Computed values

## LaNiO3 (space group C2/c, #15), (010)-oriented surface, 8.2 Å slab
HSE06 hybrid DFT results
remark: doubtful
surface EA: 6.3 eV

## Ba2SbSnP (space group P21/m, #11), (100)-oriented surface, 14.7 Å slab
N12-SX results
surface EA: 2.2 eV

## BiNiO3 (space group P21/m, #11), (121)-oriented surface, outermost layer 3 O, subsurface O, from the bulk band edges
HSE06 hybrid DFT results
surface EA: 5.2 eV

## Pd(NO3)2 (space group P21/c, #14), (10-1)-oriented surface, outermost layer half a layer of O, subsurface N, O, half a layer of O, half a layer of O, Pd, N, O, half a layer of O and 2 O, from the bulk band edges
r²SCAN+rVV10 results
surface EA: 5.3 eV

## C (space group Fd-3m), (111) surface, 8.2 Å film, hydrogen-capped
DFT (PBEsol) results
surface EA: 0.8 eV

## Ba6Mg7F26 (space group Immm, #71), (011)-oriented surface, outermost layer BaF2, subsurface F, BaF2 and Mg, from the bulk band edges
HSE06 hybrid DFT results
surface EA: -0.8 eV

## CuGa4AlTe8 (space group P-42m, #111), (101)-oriented surface, outermost layer 2 Te, subsurface 2 Ga, from the bulk band edges
r²SCAN+rVV10 results
surface EA: 4.6 eV

## Cs3CdCl5 (space group I4/mcm, #140), (101)-oriented surface, outermost layer half a layer of Cl, subsurface Cs, from the bulk band edges
r²SCAN+rVV10 results
surface EA: 2.6 eV

## SiBiTe3, Sn(Bi) in a sheet, 1 of 6 replaced
HSE06 hybrid DFT results
EA: 5.1 eV

## delafossite LuAgO2 (space group R-3m), (01-12) surface, ending in O over LuAg, from the bulk band edges
HSE06 hybrid DFT results
surface EA: 2.6 eV

## Ba4MnSn3O12 (space group Im-3m, #229), (110)-oriented surface, outermost layer half a layer of O, subsurface Ba2MnSnO2, from the bulk band edges
r²SCAN+U results
surface EA: 4.6 eV

## Sr3Al2Bi4 (space group C2/c, #15), (110)-oriented surface, outermost layer Bi, subsurface Al, from the bulk band edges
HSE06 hybrid DFT results
surface EA: 2.8 eV